## TaNiPt (Ama2, orthorhombic)
r2SCAN meta-GGA results
450 nm reflectance: 55 %
550 nm reflectance: 52 %
633 nm reflectance: 50 %
650 nm reflectance: 49 %

## ordered NiGa$_{0.75}$Al$_{0.25}$ (P4/mmm, tetragonal)
r2SCAN meta-GGA results
450 nm reflectance: 43 %
550 nm reflectance: 44 %
633 nm reflectance: 35 %
650 nm reflectance: 35 %

## Ni$_{12}$Ge$_{3}$Sb (P4/mmm, tetragonal)
r2SCAN meta-GGA results
450 nm reflectance: 56 %
550 nm reflectance: 66 %
633 nm reflectance: 70 %
650 nm reflectance: 71 %

## ScSi (Pnma)
r2SCAN meta-GGA results
450 nm reflectance: 42 %
550 nm reflectance: 43 %
633 nm reflectance: 45 %
650 nm reflectance: 45 %

## YTi$_{2}$Nb (P4/mmm, tetragonal)
r2SCAN meta-GGA results
450 nm reflectance: 53 %
550 nm reflectance: 52 %
633 nm reflectance: 53 %
650 nm reflectance: 53 %

## InTaI$_{6}$ (C2/m, monoclinic)
r2SCAN+rVV10 results
450 nm reflectance: 29 %
550 nm reflectance: 27 %
633 nm reflectance: 28 %
650 nm reflectance: 28 %

## LaAgHg (P-6m2)
r2SCAN meta-GGA results
450 nm reflectance: 48 %
550 nm reflectance: 61 %
633 nm reflectance: 72 %
650 nm reflectance: 73 %

## Zr$_{2}$AlC MAX phase (P6$_{3}$/mmc, hexagonal)
r2SCAN meta-GGA results
450 nm reflectance: 47 %
550 nm reflectance: 40 %
633 nm reflectance: 45 %
650 nm reflectance: 46 %